Calculated properties

r2SCAN predicts that Pd2La2SiAs [No. 187] has an elastic constant C11 of 168 GPa, an elastic constant C12 of 102 GPa, an elastic constant C13 of 58.7 GPa, an elastic constant C33 of 130 GPa and an elastic constant C44 of 36.6 GPa.